First-principles data

We ran r2SCAN+U on Ga$_{2}$V$_{4}$O$_{9}$ (C2/c, No. 15) and found that its isochoric heat capacity C$_{V}$ at T = 50 K is 20 J/(mol K), its isochoric heat capacity C$_{V}$ at T = 100 K is 87 J/(mol K), its isochoric heat capacity C$_{V}$ at T = 200 K is 212 J/(mol K), its isochoric heat capacity C$_{V}$ at T = 298 K is 280 J/(mol K), its isochoric heat capacity C$_{V}$ at T = 600 K is 345 J/(mol K) and its isochoric heat capacity C$_{V}$ at T = 1000 K is 363 J/(mol K).
We ran PBEsol+DMFT on LaCo$_{2}$BGe (I4mm, No. 107) and found that its electronic specific heat coefficient C$_{el}$/T is 8.830 mJ/(mol K²).